Simulation summary

HoNbO₄ (holmium orthoniobate) [C2/c, #15], (0 1 0) slab by band alignment (HSE06, as a correction to r²SCAN+rVV10) (remark: 4f levels left out) -> min(CBO, VBO) with respect to rutile TiO₂ (HSE06) 0.19 eV, hole barrier Φ_h from rutile TiO₂ at the HSE06 level 0.19 eV, HSE06 conduction band offset at the most stable surface relative to rutile TiO₂ 1.64 eV